DFT results

N3WY in P21/m, monoclinic, H interstitial defect / DD-RSH-CAM / transition level ε(0/+) measured from the VBM 2.74 eV / transition level ε(0/+) measured down from the CBM 0.03 eV
C12Ho8Rh5 in C2/m, monoclinic / r2SCAN / n(Ho 5d) per atom summed over filled states 1.9 / centroid of the occupied Ho 5d PDOS (E_F = 0) -3.63 eV / n(Rh 4d) per atom summed over filled states 8.2 / centroid of the occupied Rh 4d PDOS (E_F = 0) -2.70 eV / n(C 2p) per atom summed over filled states 3.1 / centroid of the occupied C 2p PDOS (E_F = 0) -5.26 eV
PRh2Sr2 in C2/c, monoclinic / r2SCAN / electric field gradient V_zz at Sr 10.1 ×10²¹ V/m² / Sr quadrupolar asymmetry parameter η_Q 0.92 / size of the Sr NMR quadrupolar coupling C_Q 74.8 MHz / highest-frequency Sr NQR line 11.6 MHz / electric field gradient V_zz at Rh -11.3 ×10²¹ V/m² / Rh quadrupolar asymmetry parameter η_Q 0.81
Ce2Rb2S6U in C2/m, monoclinic / r²SCAN+rVV10 / maximum integrated spin magnetization within an atomic sphere 1.91 μB
Ni3Pt in Pmmm, orthorhombic / r2SCAN / elastic stiffness C44 131 GPa / elastic stiffness C55 72.6 GPa / elastic stiffness C66 137 GPa
Bi2Ca2Ga in Cmc21, orthorhombic / r²SCAN+rVV10 / hyperbolic window width 0.55 eV / average imaginary part of the interband relative permittivity (800–2500 nm) 5.7
Pb3SnTe4 in Pmn21 / r²SCAN and r²SCAN+rVV10 / max. electronic part of the linear EO coefficient r 3.89 pm/V
beta-N4Si3, complex of P substituting for Si and Ti substituting for Si / r2SCAN (remark: some electrons of P_Si–Ti_Si(-3) may be the host's own) / transition level ε(3−/2−) measured from the VBM 4.57 eV
NaBiTa2O6 in Fm-3m / MACE-MPA-0 (machine-learned potential) / volume per atom 13.1 A^3/atom
Te0.7Sb0.18Si0.07Se0.05 glass / r²SCAN+rVV10 (remark: a learned potential made the glass; this method failed its lab check; its conductivities tend to be low) / Allen–Feldman thermal conductivity κ_AF at T = 600 K 0.138 W/m-K
MnNb2Rh9 in P4/mmm, tetragonal / r2SCAN / modulus of rigidity (G) 142 GPa / E-modulus 358 GPa / Poisson's ratio ν 0.26 / ρ 11.3 g/cm^3 / inverse volume compressibility 250 GPa / universal elastic anisotropy index 0.37
CaCuLa in I4mm, tetragonal / r²SCAN+rVV10 / bare plasma frequency ω_pl 3.35 eV / √⟨v_F²⟩ 3.57 ×10⁵ m/s / ρλ 16.6 ×10⁻¹⁶ Ω m² / minimum plasma energy ħω_p 2.97 eV / ω_p,max 3.53 eV / resistivity–mean free path product along the best axis 15.1 ×10⁻¹⁶ Ω m²